DFT results

Q: What does r2SCAN meta-GGA give for tungsten-yttrium metallic glass (53 at.% W and 47 at.% Y) (remark: a learned potential made the glass; the alloy has partly unmixed; this method failed its lab check)?
A: The thermal conductivity at 300 K is 4.11 W m-1 K-1, the charge-carrier thermal conductivity at 300 K is 3.69 W m-1 K-1 and the vibrational thermal conductivity κ_vib (300 K) is 0.41 W m-1 K-1.

Task: estimate the r2SCAN meta-GGA result for InKCs2Br4 in #10 (6 GPa).
Answer: a-axis lattice constant 8.177 angstrom, unit-cell parameter b 4.006 angstrom, c 8.224 angstrom, density 4.683 g/cm³, mean NN distance 3.149 angstrom and minimum first-shell coordination distance d_min of Br 3.073 angstrom